First-principles data

Task: estimate the PBEsol+DMFT result for a slab cut parallel to the (110) plane of CoV (thickness ≈ 10 Å, Ru substituted for the outermost Co).
Answer: linear specific heat coefficient γ 19.846 mJ/(mol K²)

Task: estimate the PBEsol+DMFT result for Pd₃In₂Sn₃ in R3̄m, #166 (at 5 GPa).
Answer: linear specific heat coefficient γ 6.192 mJ/(mol K²)

Q: What does PBEsol+DMFT give for Pd₅GeP in P4/mmm, #123?
A: The linear specific heat coefficient γ is 7.042 mJ/(mol K²).

Task: estimate the PBEsol+DMFT result for VMn₂Sn in P4/mmm, #123.
Answer: linear specific heat coefficient γ 40.72 mJ/(mol K²)

Q: What does PBEsol+DMFT give for cementite (Fe3C) in Pnma?
A: The linear specific heat coefficient γ is 42.00 mJ/(mol K²).
Measurements on it find a Sommerfeld coefficient of 6.24 mJ/(mol K²).

Q: What does PBEsol+DMFT give for a slab cut parallel to the (100) plane of WPt₂Ni (film thickness ca. 10 Å, Miller indices {110} in the underlying tetragonal lattice, Co substitution at the outermost Ni positions)?
A: The linear specific heat coefficient γ is 11.776 mJ/(mol K²).

Task: estimate the PBEsol+DMFT result for LaRhNiSnSb in P4/nmm, #129.
Answer: linear specific heat coefficient γ 6.735 mJ/(mol K²)

Q: What does PBEsol+DMFT give for ScTiSnN in P3̄m1, #164?
A: The linear specific heat coefficient γ is 4.280 mJ/(mol K²).

Q: What does PBEsol+DMFT give for Rh₄NiPt₅ in P3m1, #156?
A: The linear specific heat coefficient γ is 66.82 mJ/(mol K²).

Q: What does PBEsol+DMFT give for V₂Ga₃ in P1̄, #2?
A: The linear specific heat coefficient γ is 6.080 mJ/(mol K²).

Q: What does PBEsol+DMFT give for NaLaNiCuAs₂ in P6̄m2, #187 ((0001) in-plane biaxial strain of +1.6%)?
A: The linear specific heat coefficient γ is 7.926 mJ/(mol K²).

Task: estimate the PBEsol+DMFT result for Y₆CoNiTe₂ in Pm, #6.
Answer: linear specific heat coefficient γ 22.16 mJ/(mol K²)